First-principles data

We ran r2SCAN meta-GGA on CaIrO3 (space group Cmcm) and found that its S_vib at 50 K is 4.5 J/(mol K), its S_vib at 100 K is 20.0 J/(mol K), its S_vib at 200 K is 58.0 J/(mol K), its S_vib at 298 K is 92.5 J/(mol K), its S_vib at 600 K is 168.0 J/(mol K) and its S_vib at 1000 K is 229.0 J/(mol K).

We ran r2SCAN meta-GGA on Ba₂PdZrO₆ (space group Fm-3m, cubic) and found that its S_vib at 50 K is 15 J/(mol K), its S_vib at 100 K is 58 J/(mol K), its S_vib at 200 K is 150 J/(mol K), its S_vib at 298 K is 225 J/(mol K), its S_vib at 600 K is 380 J/(mol K) and its S_vib at 1000 K is 503 J/(mol K).

When BiSe2 (space group C2/m) is calculated with r²SCAN+rVV10, the S_vib at 50 K is 26.7 J/(mol K), the S_vib at 100 K is 60.9 J/(mol K), the S_vib at 200 K is 106.2 J/(mol K), the S_vib at 298 K is 135.0 J/(mol K), the S_vib at 600 K is 186.3 J/(mol K) and the S_vib at 1000 K is 224.4 J/(mol K).

We ran r²SCAN+rVV10 on WO(P₂O₇) (space group C2/m, monoclinic) and found that its S_vib at 50 K is 12 J/(mol K), its S_vib at 100 K is 44 J/(mol K), its S_vib at 200 K is 114 J/(mol K), its S_vib at 298 K is 176 J/(mol K), its S_vib at 600 K is 320 J/(mol K) and its S_vib at 1000 K is 446 J/(mol K).

When CuMnGaSe3 (space group Cm) is calculated with r2SCAN meta-GGA, the S_vib at 50 K is 32.4 J/(mol K), the S_vib at 100 K is 85.2 J/(mol K), the S_vib at 200 K is 167.4 J/(mol K), the S_vib at 298 K is 222.6 J/(mol K), the S_vib at 600 K is 324.0 J/(mol K) and the S_vib at 1000 K is 400.2 J/(mol K).

We ran r2SCAN meta-GGA on SrSnSi3O9 (space group P-6c2) and found that its S_vib at 50 K is 17 J/(mol K), its S_vib at 100 K is 59 J/(mol K), its S_vib at 200 K is 150 J/(mol K), its S_vib at 298 K is 231 J/(mol K), its S_vib at 600 K is 419 J/(mol K) and its S_vib at 1000 K is 582 J/(mol K).

We ran r2SCAN meta-GGA on Zn₂GeAs₄ (space group Pnma, orthorhombic) and found that its S_vib at 50 K is 29.4 J/(mol K), its S_vib at 100 K is 86.8 J/(mol K), its S_vib at 200 K is 180.6 J/(mol K), its S_vib at 298 K is 243.6 J/(mol K), its S_vib at 600 K is 361.9 J/(mol K) and its S_vib at 1000 K is 450.1 J/(mol K).

When C₈H₄O₄Sn (space group C2, monoclinic) is calculated with r²SCAN+rVV10, the S_vib at 50 K is 29 J/(mol K), the S_vib at 100 K is 76 J/(mol K), the S_vib at 200 K is 156 J/(mol K), the S_vib at 298 K is 221 J/(mol K), the S_vib at 600 K is 388 J/(mol K) and the S_vib at 1000 K is 552 J/(mol K).

When YRhTeO₆ (space group P-31c, trigonal) is calculated with r2SCAN meta-GGA, the S_vib at 50 K is 8.1 J/(mol K), the S_vib at 100 K is 34.2 J/(mol K), the S_vib at 200 K is 97.2 J/(mol K), the S_vib at 298 K is 155.7 J/(mol K), the S_vib at 600 K is 287.1 J/(mol K) and the S_vib at 1000 K is 395.1 J/(mol K).

We ran r2SCAN meta-GGA on BiCdO₃ (space group R3, rhombohedral) and found that its S_vib at 50 K is 15.0 J/(mol K), its S_vib at 100 K is 43.0 J/(mol K), its S_vib at 200 K is 94.5 J/(mol K), its S_vib at 298 K is 134.0 J/(mol K), its S_vib at 600 K is 213.5 J/(mol K) and its S_vib at 1000 K is 275.5 J/(mol K).

When Li₄(O₂)₉ (space group P2₁/c, monoclinic) is calculated with r2SCAN meta-GGA, the S_vib at 50 K is 132 J/(mol K), the S_vib at 100 K is 299 J/(mol K), the S_vib at 200 K is 546 J/(mol K), the S_vib at 298 K is 713 J/(mol K), the S_vib at 600 K is 1041 J/(mol K) and the S_vib at 1000 K is 1302 J/(mol K).

We ran r2SCAN meta-GGA on swedenborgite (NaBe₄SbO₇) and found that its S_vib at 50 K is 5 J/(mol K), its S_vib at 100 K is 30 J/(mol K), its S_vib at 200 K is 94 J/(mol K), its S_vib at 298 K is 160 J/(mol K), its S_vib at 600 K is 330 J/(mol K) and its S_vib at 1000 K is 481 J/(mol K).

We ran r2SCAN meta-GGA on Sr-122 (SrFe₂As₂) (space group I4/mmm, tetragonal) and found that its S_vib at 50 K is 20.5 J/(mol K), its S_vib at 100 K is 62.5 J/(mol K), its S_vib at 200 K is 130.5 J/(mol K), its S_vib at 298 K is 176.0 J/(mol K), its S_vib at 600 K is 260.5 J/(mol K) and its S_vib at 1000 K is 324.0 J/(mol K).

When Sr₃Cu₂Fe₂O₅Se₂ (space group I4/mmm, tetragonal) is calculated with r2SCAN meta-GGA, the S_vib at 50 K is 46 J/(mol K), the S_vib at 100 K is 140 J/(mol K), the S_vib at 200 K is 301 J/(mol K), the S_vib at 298 K is 417 J/(mol K), the S_vib at 600 K is 644 J/(mol K) and the S_vib at 1000 K is 819 J/(mol K).

When ZrRuI₆ (space group P31m, trigonal) is calculated with r²SCAN+rVV10, the S_vib at 50 K is 78.4 J/(mol K), the S_vib at 100 K is 170.4 J/(mol K), the S_vib at 200 K is 292.0 J/(mol K), the S_vib at 298 K is 368.8 J/(mol K), the S_vib at 600 K is 505.6 J/(mol K) and the S_vib at 1000 K is 607.2 J/(mol K).

When AgBiO2 (space group P21/m) is calculated with r²SCAN+rVV10, the S_vib at 50 K is 21.2 J/(mol K), the S_vib at 100 K is 49.6 J/(mol K), the S_vib at 200 K is 93.2 J/(mol K), the S_vib at 298 K is 125.6 J/(mol K), the S_vib at 600 K is 189.6 J/(mol K) and the S_vib at 1000 K is 239.2 J/(mol K).

When CrSb₃(PO₄)₆ (space group R3, rhombohedral) is calculated with r²SCAN+U, the S_vib at 50 K is 31 J/(mol K), the S_vib at 100 K is 119 J/(mol K), the S_vib at 200 K is 326 J/(mol K), the S_vib at 298 K is 513 J/(mol K), the S_vib at 600 K is 959 J/(mol K) and the S_vib at 1000 K is 1350 J/(mol K).

We ran r²SCAN+U on CoInF6 (space group P-1) and found that its S_vib at 50 K is 16.8 J/(mol K), its S_vib at 100 K is 56.0 J/(mol K), its S_vib at 200 K is 135.2 J/(mol K), its S_vib at 298 K is 197.6 J/(mol K), its S_vib at 600 K is 324.0 J/(mol K) and its S_vib at 1000 K is 423.2 J/(mol K).

When Ba₂ZnSc(BO₃)₃ (space group P-1, triclinic) is calculated with r2SCAN meta-GGA, the S_vib at 50 K is 26 J/(mol K), the S_vib at 100 K is 86 J/(mol K), the S_vib at 200 K is 206 J/(mol K), the S_vib at 298 K is 302 J/(mol K), the S_vib at 600 K is 518 J/(mol K) and the S_vib at 1000 K is 704 J/(mol K).

When Sr2FeTaO6 (space group P21/c) is calculated with r²SCAN+U, the S_vib at 50 K is 16 J/(mol K), the S_vib at 100 K is 62 J/(mol K), the S_vib at 200 K is 154 J/(mol K), the S_vib at 298 K is 228 J/(mol K), the S_vib at 600 K is 382 J/(mol K) and the S_vib at 1000 K is 505 J/(mol K).

When Cs₄CaNi₃F₁₂ (space group R-3m, rhombohedral) is calculated with r²SCAN+U, the S_vib at 50 K is 72 J/(mol K), the S_vib at 100 K is 204 J/(mol K), the S_vib at 200 K is 436 J/(mol K), the S_vib at 298 K is 606 J/(mol K), the S_vib at 600 K is 934 J/(mol K) and the S_vib at 1000 K is 1186 J/(mol K).

When pyrite-type CdSe₂ (space group Pa-3, cubic) is calculated with r²SCAN+rVV10, the S_vib at 50 K is 21.6 J/(mol K), the S_vib at 100 K is 53.4 J/(mol K), the S_vib at 200 K is 97.5 J/(mol K), the S_vib at 298 K is 125.7 J/(mol K), the S_vib at 600 K is 177.0 J/(mol K) and the S_vib at 1000 K is 215.1 J/(mol K).

We ran r2SCAN meta-GGA on D1a WNi₄ and found that its S_vib at 50 K is 7.0 J/(mol K), its S_vib at 100 K is 36.5 J/(mol K), its S_vib at 200 K is 97.5 J/(mol K), its S_vib at 298 K is 141.5 J/(mol K), its S_vib at 600 K is 225.0 J/(mol K) and its S_vib at 1000 K is 288.0 J/(mol K).

When Na2Er2B2TeO10 (space group P21/c) is calculated with r2SCAN meta-GGA, the S_vib at 50 K is 20 J/(mol K), the S_vib at 100 K is 80 J/(mol K), the S_vib at 200 K is 206 J/(mol K), the S_vib at 298 K is 313 J/(mol K), the S_vib at 600 K is 549 J/(mol K) and the S_vib at 1000 K is 748 J/(mol K).